Computed values

With PBEsol, we obtain for TaPbS$_2$ (P6$_3$/mmc) a volume of the unit cell of 170.0 Å³ and a number of atoms in the cell of 8.